Calculated properties

- Pr2Fe3CoSi4 (space group P4mm): PBE E_form -0.53 eV atom⁻¹
- Ni6In2O9 (space group R-3): r²SCAN+U E_form -1.37 eV atom⁻¹
- Mg3Y3CuSi2 (space group P-62m): PET-OMat-S (machine-learned potential) E_form -0.53 eV atom⁻¹
- Fr4CuBr3 (space group Cmmm): BLYP+SOC E_form -1.31 eV atom⁻¹
- Sr2Li2SiGe (space group P4mm): MACE-MPA-0 (machine-learned potential) E_form -0.34 eV atom⁻¹
- Mg2Ge2P3As (space group C2): PET-MAD-S 1.6 (machine-learned potential) E_form -0.39 eV atom⁻¹
- In3GaAs2Sb2 (space group P3m1): r²SCAN+D3(BJ) (remark: doubtful: it includes the strain energy of another functional's geometry) E_form -0.23 eV atom⁻¹
- Ba3La4O9 (space group R3): MACE-MPA-0 (machine-learned potential) E_form -3.20 eV atom⁻¹